Formula	Symmetry	System	expt.	Functional	Remark	Result
Ti3Zn2Ga	Cmmm	-	-	r2SCAN+rVV10	-	formation energy -0.38 eV atom⁻¹
tetragonal Sn<sub>2</sub>Rh<sub>2</sub>Sr	P4/nmm	(1 0 0) face, film 4.5 angstroms in thickness	-	PBEsol	-	calculated band gap 0.00 eV
orthorhombic Sn<sub>6</sub>Ni<sub>6</sub>La	Immm	-	-	r2SCAN	-	zz component of the La electric-field-gradient tensor in its principal axis system -4.96 ×10²¹ V/m²; η<sub>Q</sub>(La) 0.11; magnitude of the La quadrupole coupling constant 24.7 MHz; highest nuclear quadrupole resonance frequency of lanthanum 5.28 MHz
orthorhombic MoMgO<sub>4</sub>	Pna2<sub>1</sub>	-	MoMgO4 (C2/m): formation enthalpy = -329.9 kcal/mol (298 K)	r2SCAN+U	-	formation energy -2.35 eV atom⁻¹
triclinic NiCu<sub>2</sub>Br<sub>8</sub>	P-1	-	-	r2SCAN+U+rVV10	-	nearest-neighbour bond length d(Cu–Br) 2.35 Å; shortest Br–Br distance 2.44 Å; nearest-neighbour bond length d(Ni–Br) 2.51 Å
tetragonal Ga<sub>2</sub>Ti<sub>2</sub>La	I4/mmm	keeping the LaSc<sub>2</sub>Ga<sub>2</sub> lattice	-	HSE06	doubtful	lowest optical phonon frequency at Γ (imaginary shown as negative) 89.26 cm⁻¹
tetragonal Cu<sub>2</sub>Bi<sub>2</sub>O<sub>2</sub>TeS	P4mm	-	-	r2SCAN	without LO-TO splitting	ω<sub>max</sub>(Γ) 407 cm⁻¹
YMgRu	P-62m	-	-	r2SCAN	-	number of electrons in occupied 4d states per Y atom 2.1; Y 4d-band center vs. E<sub>F</sub> (occupied states) -1.81 eV; number of electrons in occupied 4d states per Ru atom 7.9; Ru 4d-band center vs. E<sub>F</sub> (occupied states) -1.36 eV
trigonal Al<sub>2</sub>EuGe<sub>2</sub>	P-3m1	-	-	PBEsol	-	density of electronic states g(E) within roughly 0.4 eV on either side of the Fermi level 1.379 states/eV per atom; degree of spin polarisation around E<sub>F</sub> 90.07 %; max. atomic spin moment m<sub>s</sub> 6.731 μB
InSb(110) (F-43m)/CdTe(110) (F-43m)	-	-	the interface of InSb with CdTe: valence band offset = 0.87 eV (InSb's edge is the higher)	r2SCAN+rVV10 with HSE06 band edges	-	VBO (film − the substrate) 0.74 eV
cubic GaSi<sub>23</sub>	Pm-3n	temperature: 300 K	-	r2SCAN	-	size of cubic forces relative to harmonic forces in per cent for classical thermal motion 17; percentage contribution of four-phonon processes to the scattering of heat-carrying phonons 25; coherence contribution to lattice thermal conductivity in percent 11
tetragonal GeSiS<sub>4</sub>	I-4	temperature: 300 K	-	r2SCAN	-	κ<sub>L</sub> ∥ a (within one 100 nm grain) 5.3 W/(m K); phonon thermal conductivity in the b direction inside one 100 nm grain 5.3 W/(m K); phonon thermal conductivity in the c direction inside one 100 nm grain 6.2 W/(m K)
rhombohedral AgBiSe2	R-3m	at 3 GPa	-	HSE06	-	calculated minimum direct band gap 1.467 eV; median photon energy hν for optical transitions 3.198 eV
orthorhombic Al<sub>8</sub>Cu<sub>3</sub>NiRu<sub>4</sub>	Amm2	(010) biaxial strain, ε = +0.5%	-	PBEsol	-	density of electronic states g(E) within roughly 0.4 eV on either side of the Fermi level 0.353 states/eV per atom; E<sub>strain</sub> 0.549 meV/atom; mean biaxial stress (tension positive) 1.436 GPa
orthorhombic Na<sub>2</sub>HoWO<sub>8</sub>P	Ibca	-	-	r2SCAN	without LO-TO splitting	ω<sub>max</sub>(Γ) 1150 cm⁻¹
EuSi2 on SiGe(001)	-	-	-	r2SCAN with HSE06 band edges	-	Schottky barrier height for electrons 0.805 eV; Schottky barrier height for holes 0.230 eV
hexagonal Hg<sub>3</sub>S<sub>2</sub>Se	P6<sub>3</sub>mc	(0001) biaxial strain, ε = +3%	-	MS0	-	E<sub>strain</sub> 13.25 meV/atom; mean biaxial stress (tension positive) 2.640 GPa
orthorhombic Ca<sub>5</sub>As<sub>4</sub>	Cmce	-	-	r2SCAN+rVV10	-	maximum phonon wavenumber 251 cm⁻¹; first moment of the normalized phonon density of states 155 cm⁻¹; first-moment Debye temperature 297 K; largest phonon DOS gap 0 cm⁻¹; energy of zero-point lattice vibrations 28.8 meV/atom; specific heat c<sub>v</sub> at 298 K 0.427 kJ/(kg K)
triclinic C<sub>11</sub>H<sub>9</sub>Cl<sub>2</sub>N<sub>3</sub>O<sub>5</sub>	P-1	-	-	r2SCAN+rVV10	-	convex hull distance ΔE<sub>hull</sub> 477 meV/atom; cohesive energy (E<sub>coh</sub>) 4.75 eV atom⁻¹; mass density 1.75 g cm⁻³
Ba2AuIn2	Amm2	-	-	r2SCAN	-	Ba-5d N(E<sub>F</sub>) per eV per Ba atom 0.52; Au-5d N(E<sub>F</sub>) per eV per Au atom 0.065; In-5s N(E<sub>F</sub>) per eV per In atom 0.027; In-5p N(E<sub>F</sub>) per eV per In atom 0.78
RhPt4In	C2/m	-	-	HSE06	-	calculated band gap 0.00 eV
tetragonal Zn<sub>4</sub>PtRh<sub>2</sub>	I4/mmm	-	-	r2SCAN	-	compression modulus 164 GPa
orthorhombic VCr<sub>2</sub>RaO<sub>6</sub>	Cmc2<sub>1</sub>	-	-	r2SCAN+U	-	shear modulus 45 GPa; Young's modulus (Y) 119 GPa
Zr(PO4)F	C2/c	S on F's site	-	r2SCAN with HSE06 band edges	further charges may be stable	ZPL energy for electron capture by the 0 charge state 3.34 eV; reorganisation energy λ for electron capture by a centre of charge 0 1.29 eV; average phonon energy ⟨ħω⟩ for electron trapping at a defect of charge 0 61 meV; Huang–Rhys factor (lower bound) for electron capture in the 0 charge state 21.0; configuration-coordinate crossing-point barrier for electron capture by the 0 charge state 0.82 eV; luminescence band maximum for radiative capture of an electron by the defect with charge 0 2.05 eV